Calculated properties

[r2SCAN] YZr4N6 (Cmcm): energy above hull = 0.0 meV/atom, cohesive energy = 6.97 eV/atom, states at Fermi level = 0.11 per eV per atom, unenhanced Sommerfeld coefficient = 2.9 mJ/(mol K²), density = 6.36 g/cm³
[r2SCAN] FeCr2Te4 (C2/m): energy above hull = 52 meV/atom, cohesive energy = 3.27 eV/atom, states at Fermi level = 0.30 per eV per atom, unenhanced Sommerfeld coefficient = 4.97 mJ/(mol K²), density = 6.50 g/cm³, formation energy with spin-orbit coupling = -0.307 eV/atom
[r2SCAN] FeNi12Sb3 (P4/mmm): energy above hull = 41 meV/atom, cohesive energy = 4.35 eV/atom, states at Fermi level = 0.88 per eV per atom, unenhanced Sommerfeld coefficient = 33.1 mJ/(mol K²), density = 9.61 g/cm³, formation energy with spin-orbit coupling = -0.086 eV/atom
[r2SCAN] La2ScPt4Si3 (P-4m2): energy above hull = 66 meV/atom, cohesive energy = 6.05 eV/atom, states at Fermi level = 0.73 per eV per atom, unenhanced Sommerfeld coefficient = 17.2 mJ/(mol K²), density = 10.26 g/cm³, formation energy with spin-orbit coupling = -1.179 eV/atom